With WC, we obtain for SnCdZn4O6 (#146) a cell volume (hexagonal axes, Z = 3) of 471.9 Å³.
With r2SCAN, we obtain for RaSr2S3 (#164) a conventional cell volume (Z = 1) of 181.8 Å³.
Calculations on Ga2AlN2Sb (#156) with PET-MAD-S 1.6 (machine-learned potential) yield a cell volume (6 atoms) of 96.32 Å³.
With MS1, we obtain for Li3Tl (Fm-3m) a unit cell volume of 285.4 Å³ and a number of formula units Z of 4.
With r2SCAN+U+rVV10, we obtain for Co2ICl3 (#5) a unit-cell volume of 335.4 Å³ and a number of formula units Z of 2.
With r2SCAN, we obtain for KScTe4 (#125) a unit cell volume (Z = 2) of 389.9 Å³.
With r2SCAN+rVV10, we obtain for Rb4Pa3USe8 (#166) a unit cell volume (hexagonal axes) of 1476 Å³ and a number of formula units Z of 3.
With r2SCAN+SOC, we obtain for In3Ga2N4As (#160) a cell volume (hexagonal axes) of 479.8 Å³, a number of atoms in the cell of 30 and a volume per atom of 15.99 Å³.
Calculations on LaRuGa (#62) with r2SCAN yield a cell volume of 247.4 Å³, a number of formula units Z of 4 and a volume per atom of 20.62 Å³.
Calculations on V4CrAl3 (#59) with r2SCAN yield a volume of the unit cell (Z = 2) of 228.8 Å³.
With PBEsol, we obtain for half-Heusler NiScSb (F-43m) a volume of the conventional unit cell of 218.9 Å³ and a number of formula units Z of 4.
Calculations on CaHfN2 (P4/nmm) with vdW-DF-cx yield a unit cell volume of 124.8 Å³ and a number of atoms in the cell of 8.